{"formula": "trigonal LiBaMg₂MnO₄(PO₄)₂", "sg": "P3̄, No. 147", "xc": "r2SCAN+rVV10", "net moment per formula unit [μB]": 0.00}
{"formula": "CoRu2Cu", "sg": "P4/mmm", "xc": "GGA-PBEsol", "remark": "another spin order may be lower", "net moment [μB/formula unit]": 0.66}